Computed values

When a tellurium-site vacancy (V_{Te}) in ordered Cd₀.₈Zn₀.₂Te (space group No. 160) (site 3a at 0 0 0.15) is calculated with r2SCAN+rVV10 with HSE06 band edges (remark: further charges may be stable), the number of unpaired electrons in the +2 charge state is 0.00, the number of unpaired electrons in the 0 charge state is 0.00 and the number of unpaired electrons in the -1 charge state is 1.
We ran r2SCAN with HSE06 band edges on interstitial Cu in Sb2O3 (space group Pccn) and found that its number of unpaired electrons in the +3 charge state is 0.00, its number of unpaired electrons in the +2 charge state is 1, its number of unpaired electrons in the +1 charge state is 0.00 and its number of unpaired electrons in the -1 charge state is 0.00.
We ran r2SCAN+rVV10 with HSE06 band edges on Mo on As's site in KLi2AsSe4 (space group I-42m) (remark: further charges may be stable) and found that its number of unpaired electrons in the +1 charge state is 0.00 and its number of unpaired electrons in the 0 charge state is 1.
We ran r2SCAN with HSE06 band edges on substitutional chlorine on the oxygen site (Cl_{O}) in scheelite-type strontium tungstate and found that its number of unpaired electrons in the +1 charge state is 0.00 and its number of unpaired electrons in the 0 charge state is 1.
When substitutional nitrogen on the selenium site (N_{Se}) in Ga₅P₃Se₃ (space group No. 25) (site 2h at 0.5 0.34 0.73) is calculated with r2SCAN with HSE06 band edges (remark: further charges may be stable), the number of unpaired electrons in the 0 charge state is 1 and the number of unpaired electrons in the -1 charge state is 0.00.
We ran r2SCAN with HSE06 band edges on a calcium-site vacancy (V_{Ca}) in titanite-type CaGe₂O₅ (space group No. 15) and found that its number of unpaired electrons in the +2 charge state is 0.00, its number of unpaired electrons in the +1 charge state is 1, its number of unpaired electrons in the 0 charge state is 0.00, its number of unpaired electrons in the -1 charge state is 1 and its number of unpaired electrons in the -2 charge state is 0.00.
When an oxygen-site vacancy (V_{O}) in LaTmO₃ (space group No. 62) (site 4c at 0.45 0.25 0.62) is calculated with r2SCAN with HSE06 band edges (remark: further charges may be stable), the number of unpaired electrons in the +2 charge state is 0.00, the number of unpaired electrons in the +1 charge state is 1, the number of unpaired electrons in the 0 charge state is 0.00, the number of unpaired electrons in the -1 charge state is 1 and the number of unpaired electrons in the -2 charge state is 2.
When a zinc-site vacancy (V_{Zn}) in ordered Cd₀.₂Zn₀.₈S (space group No. 156) (site 1b at 1/3 2/3 0.1) is calculated with r2SCAN with HSE06 band edges (remark: further charges may be stable), the number of unpaired electrons in the +2 charge state is 0.00, the number of unpaired electrons in the -1 charge state is 1 and the number of unpaired electrons in the -2 charge state is 0.00.
When an oxygen-site vacancy (V_{O}) in Sr₆CaHf(BO₃)₆ (space group No. 148) (site 18f at 0.01 0.26 0.19) is calculated with r2SCAN with HSE06 band edges, the number of unpaired electrons in the +2 charge state is 0.00, the number of unpaired electrons in the 0 charge state is 0.00, the number of unpaired electrons in the -1 charge state is 1 and the number of unpaired electrons in the -2 charge state is 0.00.
When substitutional copper on the zinc site (Cu_{Zn}) in 6H-zinc sulphide (site 2b at 1/3 2/3 0.83) is calculated with r2SCAN with HSE06 band edges (remark: further charges may be stable), the number of unpaired electrons in the 0 charge state is 1 and the number of unpaired electrons in the -1 charge state is 0.00.
We ran r2SCAN with HSE06 band edges on N on O's site in InNbO4 (space group C2/m) (site 4i at 0.25 0 0.65) and found that its number of unpaired electrons in the +3 charge state is 0.00, its number of unpaired electrons in the +2 charge state is 1, its number of unpaired electrons in the +1 charge state is 0.00 and its number of unpaired electrons in the -1 charge state is 0.00.
When substitutional lithium on the zinc site (Li_{Zn}) in double perovskite La₂ZnPtO₆ is calculated with r2SCAN with HSE06 band edges (remark: further charges may be stable), the number of unpaired electrons in the 0 charge state is 1 and the number of unpaired electrons in the -1 charge state is 0.00.
We ran r2SCAN with HSE06 band edges on interstitial Ti in wurtzite GaN (space group P63mc) (remark: further charges may be stable) and found that its number of unpaired electrons in the +4 charge state is 0.00, its number of unpaired electrons in the +3 charge state is 1 and its number of unpaired electrons in the +2 charge state is 2.
When substitutional calcium on the tin site (Ca_{Sn}) in tetragonal rutile tin dioxide is calculated with r2SCAN with HSE06 band edges, the number of unpaired electrons in the -1 charge state is 1 and the number of unpaired electrons in the -2 charge state is 0.00.
We ran r2SCAN with HSE06 band edges on substitutional nitrogen on the oxygen site (N_{O}) in Ba₆Sc₂Al₄O₁₅ (space group No. 13) (site 2e at 0 0.72 0.25) (remark: further charges may be stable) and found that its number of unpaired electrons in the +3 charge state is 2, its number of unpaired electrons in the +2 charge state is 1, its number of unpaired electrons in the 0 charge state is 1 and its number of unpaired electrons in the -1 charge state is 0.00.
When substitutional lithium on the strontium site (Li_{Sr}) in double perovskite Sr₂ScSbO₆ (space group No. 14) is calculated with r2SCAN with HSE06 band edges, the number of unpaired electrons in the +1 charge state is 0.00, the number of unpaired electrons in the 0 charge state is 1 and the number of unpaired electrons in the -1 charge state is 0.00.
We ran r2SCAN with HSE06 band edges on an oxygen interstitial (Oᵢ) in Ca₅Ge₃O₁₁ (space group No. 2) and found that its number of unpaired electrons in the +1 charge state is 1, its number of unpaired electrons in the 0 charge state is 0.00, its number of unpaired electrons in the -1 charge state is 1 and its number of unpaired electrons in the -2 charge state is 0.00.
When a tin interstitial (Snᵢ) in calcium orthostannate (Ca₂SnO₄) (space group No. 55) is calculated with r2SCAN with HSE06 band edges (remark: further charges may be stable), the number of unpaired electrons in the +4 charge state is 0.00, the number of unpaired electrons in the +3 charge state is 1, the number of unpaired electrons in the +2 charge state is 0.00, the number of unpaired electrons in the +1 charge state is 1 and the number of unpaired electrons in the 0 charge state is 0.00.
When substitutional phosphorus on the sulfur site (P_{S}) in sodium metathioborate (NaBS₂) (space group No. 167) (site 18e at 0.88 0 0.25) is calculated with r2SCAN with HSE06 band edges, the number of unpaired electrons in the +1 charge state is 0.00, the number of unpaired electrons in the 0 charge state is 1 and the number of unpaired electrons in the -1 charge state is 0.00.
When W vacancy in 2H-WS2 (space group P63/mmc) is calculated with r2SCAN+rVV10 with HSE06 band edges, the number of unpaired electrons in the 0 charge state is 0.00, the number of unpaired electrons in the -1 charge state is 1 and the number of unpaired electrons in the -2 charge state is 2.
We ran r2SCAN with HSE06 band edges on substitutional carbon on the nitrogen site (C_{N}) in Al₁₁O₁₅N (space group No. 1) and found that its number of unpaired electrons in the +3 charge state is 0.00, its number of unpaired electrons in the +2 charge state is 1, its number of unpaired electrons in the +1 charge state is 0.00, its number of unpaired electrons in the 0 charge state is 1 and its number of unpaired electrons in the -1 charge state is 0.00.
When substitutional lithium on the calcium site (Li_{Ca}) in monoclinic calcium gallate (site 4e at 0.46 0.24 0.15) is calculated with r2SCAN with HSE06 band edges, the number of unpaired electrons in the +3 charge state is 0.00, the number of unpaired electrons in the +2 charge state is 1, the number of unpaired electrons in the +1 charge state is 0.00, the number of unpaired electrons in the 0 charge state is 1 and the number of unpaired electrons in the -1 charge state is 0.00.
When a hafnium-site vacancy (V_{Hf}) in tetragonal hafnia is calculated with r2SCAN with HSE06 band edges, the number of unpaired electrons in the +2 charge state is 0.00, the number of unpaired electrons in the +1 charge state is 1, the number of unpaired electrons in the 0 charge state is 0.00, the number of unpaired electrons in the -1 charge state is 1, the number of unpaired electrons in the -2 charge state is 0.00 and the number of unpaired electrons in the -4 charge state is 0.00.
When substitutional chromium on the molybdenum site (Cr_{Mo}) in molybdenite (molybdenum disulphide) (space group No. 194) is calculated with r2SCAN+rVV10 with HSE06 band edges, the number of unpaired electrons in the 0 charge state is 0.00 and the number of unpaired electrons in the -1 charge state is 1.